Computed values

1. AlTlInAs3 [Cm]: PBE+D3(BJ) cell volume V (Z = 2) 326.9 Å³